First-principles data

HSE06 + SOC run on RbH2PO4·H2O [P21/c, monoclinic], holes (remark: The holes are so heavy that they may hop rather than move in bands, which the calculation assumes) finished: (PF/τ)_max (600 K) = 2.3 ×10¹⁰ W/(m K² s), (PF/τ)_max (900 K) = 2.5 ×10¹⁰ W/(m K² s)
r²SCAN+rVV10 and r²SCAN run on AsSeS [P21] finished: elastic constant C46 = -0.8 GPa
r²SCAN+U run on Ruddlesden–Popper SrLa2Fe2O7 [I4/mmm, tetragonal] finished: electron DOS effective mass = 14 m0, effective density of states in the conduction band at 300 K = 1.3e+21 per cm³, gap to the next-higher conduction band in the same spin channel = 0.00 eV, valence-band hole effective mass = 1.0 m0, density of states effective mass of holes = 3.0 m0, effective density of states at the valence band edge at 300 K = 1.3e+20 per cm³
r²SCAN+rVV10 run on glassy Si73C27 (2.199 g/cm3) (remark: a learned potential made the glass; this method failed its lab check; its conductivities tend to be low) finished: Allen–Feldman thermal conductivity κ_AF at 300 K = 0.663 W/m·K, thermal diffusivity a (T = 300 K) = 0.400 mm²/s